Calculated properties

FeSiV (No. 38) was studied in r2SCAN, where its energy above the convex hull equals 16 meV per atom, its cohesive energy E_c equals 5.09 eV per atom, its density of states at the Fermi level equals 0.66 per eV per atom, its Sommerfeld constant without mass enhancement equals 4.65 mJ/(mol K²) and its mass density equals 6.10 g/cm^3. Within r²SCAN+rVV10, KSe₄Ti₂ (No. 10) is found to have an energy above the convex hull of 4 meV per atom, a cohesive energy E_c of 4.49 eV per atom, a density of states at the Fermi level of 0.47 per eV per atom, a Sommerfeld constant without mass enhancement of 7.70 mJ/(mol K²) and a mass density of 4.13 g/cm^3.